Compound  Symmetry  Theory  Absorption of a small sphere in water (400 to 700 nm) [μm²/μm³]  Absorption of a small sphere in water (700 to 1350 nm) [μm²/μm³]
BaSr3Zn4  P4/mmm  DFT-r2SCAN  38  7.0
IrAlSi  Pmn21  DFT-r2SCAN  11  6.5
CaGaPt  P63/mmc  DFT-r2SCAN  27  12
Y3MgRhPt2Zn2  Amm2  DFT-r2SCAN  20  5.4
LaNiRhSnSb  P4/nmm  DFT-r2SCAN  18  5.9
AgAl7Sr2  P-4m2  DFT-r2SCAN  11  5.1
Ni8In2As  P4/mmm  DFT-r2SCAN  21  3.5
Sr4Zn6F19  I23  DFT-r2SCAN  0.95  9.6
Pt2Cu2P  Ccc2  DFT-r2SCAN  12  6.2
GaRu4Zr3  P4/mmm  DFT-r2SCAN  8.8  4.3
CuPd6Zr  P4/mmm  DFT-r2SCAN  10  5.4
Ru2Y  P63/mmc  DFT-r2SCAN  11  3.2
YAl4Sn  F-43m  DFT-r2SCAN  8.1  2.0
PdCu5Au6  Immm  DFT-r2SCAN  27  3.3
Zr3NiBi  P21/m  DFT-r2SCAN  14  5.8
SrLa2Zn9  R-3m  DFT-r2SCAN  17  4.0
IrPt2Rh  I-4m2  DFT-r2SCAN  7.5  1.5
CuAuZn4  C2/m  DFT-r2SCAN  13  2.4
rock-salt europium telluride  -  r2SCAN+rVV10  5.3  5.3
AlOs2Sc3  P4/mmm  DFT-r2SCAN  10  8.4
Au3Cs4Na  Pmm2  DFT-r2SCAN  21  11
AlSi2Yb2  P4/mbm  DFT-r2SCAN  13  6.7
Ca2GeNi3  P63/mmc  DFT-r2SCAN  22  5.5
Ni3Ti  P63/mmc  DFT-r2SCAN  7.9  2.2